Computed values

aluminum bismuth antimonide Al2BiSb (space group No. 115)
functional: HSE06
calculated band gap E_g: 1.2 eV

PbFCl-type samarium oxychloride, (001) surface, terminated by Cl over Sm
functional: r2SCAN
surface energy σ: 0.2 J m⁻²

Ca2Pt3ZnGa4 intermetallic (space group No. 115)
functional: r2SCAN
plasma frequency ω_p: 5.13 eV
RMS Fermi velocity: 6.47 ×10⁵ m/s
electrical resistivity times electron MFP: 12.5 ×10⁻¹⁶ Ω m²
smallest principal plasma frequency: 3.42 eV
highest plasma frequency ω_p in any direction: 5.80 eV
ρ_0λ along the best axis: 9.74 ×10⁻¹⁶ Ω m²

BaMgGe (space group P4/nmm), electrons
functional: HSE06 + spin-orbit coupling
S at carrier concentration 1e+18 cm⁻³ and T = 300 K: 14 μV/K
S at carrier concentration 1e+19 cm⁻³ and T = 300 K: 14 μV/K
S at carrier concentration 1e+20 cm⁻³ and T = 300 K: 11 μV/K
S at carrier concentration 1e+21 cm⁻³ and T = 300 K: -16 μV/K

NbOBr2Cl (space group No. 5)
functional: r²SCAN+rVV10
stiffness coefficient c44: 12.0 GPa
stiffness coefficient c55: 6.4 GPa
stiffness coefficient c66: 10.4 GPa
stiffness coefficient c15: 0.5 GPa
stiffness coefficient c25: 0.8 GPa
stiffness coefficient c35: 0.3 GPa

InSb-IV (space group Cmcm), +1.2% uniaxial strain along [100]
functional: PET-OMat-S (machine-learned potential)
lowest zone-centre optic mode frequency (negative when imaginary): 12.48 cm^-1

CeRh2B2C (space group No. 139)
functional: r2SCAN
remark: metallic, and in good metals electrons carry most of the heat
B/G: 3.25
longitudinal speed of sound: 5.89 km/s
transverse elastic wave velocity v_t: 2.75 km/s
mean sound velocity v_m: 3.10 km/s
Debye temperature T_D: 397 K
minimum lattice thermal conductivity: 1.2 W/(m K)

Th3N4 (space group R-3m)
functional: r2SCAN
electron polaron coupling constant α: 1.64
electron polaron binding energy: 109 meV
electron polaron mass: 1.4 m_0
dimensionless Fröhlich hole–phonon coupling constant: 1.88
h⁺ polaron binding energy: 124 meV
polaron effective mass m_p* (holes): 1.8 m_0

NaAuSn intermetallic (space group No. 62)
functional: r2SCAN
stiffness coefficient c11: 63.8 GPa
stiffness coefficient c12: 25.7 GPa
stiffness coefficient c13: 40.4 GPa
stiffness coefficient c22: 82.2 GPa
stiffness coefficient c23: 55.1 GPa
stiffness coefficient c33: 92.0 GPa

beryllium mercury telluride BeHg4Te5 (space group No. 82), +2.4% biaxial strain in the (001) plane, other dimensions held
functional: PBEsol
calculated band gap E_g: 0.0 eV

LaPdHgGa2 intermetallic (space group No. 119)
functional: PBEsol
elastic constant C33: 132.3 GPa
elastic constant C44: 39.58 GPa
ν (Hill average): 0.352
polycrystalline longitudinal elastic wave velocity v_l: 3.774 km/s
speed of sound (shear waves, polycrystal): 1.806 km/s
Debye temperature from elastic constants: 221.3 K

TaZr2S2Se4 (space group No. 156)
functional: rev-vdW-DF2
density of states N(E) averaged over approximately E_F ± 0.2 eV: 0.410 states/eV per atom

strontium calcium tin sulfide SrCaSn2S4 (space group No. 10)
functional: r²SCAN+rVV10
rigidity modulus: 33.4 GPa
Young's modulus (Y): 84.4 GPa
Poisson ratio (ν): 0.26
mass density: 4.09 g/cm3
bulk modulus B: 59.5 GPa
universal elastic anisotropy index: 1.3

Mg3Pd2Al9 intermetallic (space group No. 71)
functional: r2SCAN
mean Mg Bader volume: 6.5 Å³
mean Pd Bader volume: 28.2 Å³
mean Al Bader volume: 18.6 Å³

α2-Ti3Al(10-10)/orthorhombic PbO(100)
functional: r²SCAN+rVV10
shortest film–substrate distance: 1.81 Å
interface dipole barrier: 1.12 eV

HfTiIn intermetallic (space group No. 129), on the lattice of HfZrIn
functional: r2SCAN
density of states N(E) averaged over approximately E_F ± 0.2 eV: 0.957 states/eV per atom

Ba2SiTe2Se2 (space group P21/m)
functional: r²SCAN+rVV10
hull distance: 0.0 meV/atom
cohesive energy of the solid: 4.34 eV atom⁻¹
mass density: 5.11 g/cm3
formation energy per atom including spin-orbit coupling: -1.524 eV atom⁻¹

SrRuO3 (space group Pnma), dilute La solute
functional: r2SCAN
remark: it replaces Sr; with a chemical potential of -5.52 eV for the replaced atom
ΔH_sol (elemental solute reference): -7.37 eV

YMgAgAl intermetallic (space group No. 216)
functional: r2SCAN
unscreened intraband plasma energy: 5.25 eV
lowest plasmon energy ħω_pl: 12.38 eV
plasmonic quality factor −ε_1/ε_2 at 633 nm: 0.11
opaque-surface solar absorptance α_sol: 43 %
luminous transmittance of a 10 nm thick film: 33 %
⟨ε_2^inter⟩ (800–2500 nm): 19

Tb12P3Se10 (space group No. 146), U: 5, valence: 3
functional: r²SCAN+U, with Tb³⁺ and U = 5 eV
top of the occupied 4f states (r2SCAN+U): -4.7 eV
lowest empty 4f level in r2SCAN+U: 1.4 eV

chromium iron arsenide CrFe3As4 (space group No. 6)
functional: r²SCAN+DMFT at 600 K with a fixed double counting
DMFT magnetic-ion character of the band-edge states (lesser of the two edge values, 0 if there is no gap or a broad band defines it): 0.00 %

RbBe2P3O10 (space group No. 15), holes
functional: HSE06 + spin-orbit coupling
remark: The holes are so heavy that they may hop rather than move in bands, which the calculation assumes
S at carrier concentration 1e+18 cm⁻³ and T = 300 K: 787 μV/K
S at carrier concentration 1e+19 cm⁻³ and T = 300 K: 589 μV/K
S at carrier concentration 1e+20 cm⁻³ and T = 300 K: 390 μV/K
S at carrier concentration 1e+21 cm⁻³ and T = 300 K: 188 μV/K

hafnium zirconium oxide Hf7ZrO16 (space group No. 119), neutral vacancy on the oxygen sublattice, site 8i at 0.25 0 0.4, O-rich
functional: r2SCAN
defect formation energy (no ionic relaxation): 6.59 eV
net magnetic moment change Δμ: 0.0 μ_B

potassium barium bismuth telluride KBa7Bi3Te3 (space group No. 146)
functional: r²SCAN+rVV10
cell volume per atom: 41 Å3/atom